First-principles data

Calculations on TiCaTeO₆ (P2₁/c, No. 14) with r2SCAN meta-GGA yield a unit cell volume (Z = 4) of 436.7 Å³ and a volume per atom of 12.13 Å³.